Simulation summary

Task: estimate the DFT-PBE result for GaScAl₂N₄ (R3̄m, rhombohedral).
Answer: volume 10 A^3/atom

Task: estimate the DFT (r2SCAN) result for PbLuCuSe₂S (Pnma, orthorhombic).
Answer: net spin moment 0.0 μB per atom